rhombohedral Ac3BiK4O8 (R-3m)
functional: r2SCAN + SOC
r²SCAN energy gap with spin-orbit interaction: 3.16 eV